Y₂BiTe (R-3m); r2SCAN+rVV10 (remark: metallic, and in good metals electrons carry most of the heat); bulk modulus divided by modulus of rigidity: 1.75; longitudinal wave speed cL: 3.97 km/s; transverse acoustic velocity: 2.26 km/s; vm: 2.51 km/s; Debye temperature TD: 241 K; theoretical minimum κL: 0.49 W/m·K
V₂FePt (P4/mmm); r2SCAN; bare plasma frequency ωpl: 5.17 eV; r.m.s. Fermi speed: 4.17 ×10⁵ m/s; product of electrical resistivity ρ and carrier mean free path λ: 8.15 ×10⁻¹⁶ Ω m²; minimum plasma energy ħω_p: 4.52 eV; ωp,max: 6.27 eV; ρλ along the most favorable axis: 5.79 ×10⁻¹⁶ Ω m²
Be5Ge2Si3N10 (C222); r2SCAN; density: 3.99 g/cm3; energy relative to competing phases: 10 meV atom⁻¹; energy of cohesion: 5.57 eV per atom
VMnAs₂ (Pnnm); r2SCAN; V-site Vzz: -3.07 ×10²¹ V/m²; ηQ(V): 0.76; absolute value of the nuclear quadrupole coupling constant of vanadium: 3.86 MHz; max. NQR freq. (V): 0.776 MHz; Mn-site Vzz: -3.64 ×10²¹ V/m²; ηQ(Mn): 0.46